First-principles data

Task: estimate the r2SCAN result for a neutral Nb-site vacancy (V_Nb) in CaNb₄O₁₁ in P6₃22 (6g (0.64, 0, 0), niobium-rich growth).
Answer: unrelaxed defect formation energy 19.50 eV and net moment change 1 μ_B